Computed values

[DFT-r2SCAN] Ge4Y5 in Cmce: unscreened free-carrier plasma energy ħω_p = 2.19 eV, minimum unscreened plasma energy over polarizations = 0.73 eV, lowest plasmon energy = 14.83 eV, solar absorptivity of the opaque material = 53 %, visible light transmittance of a 10 nm film = 32 %, spectral width of the indefinite-permittivity range = 0.00 eV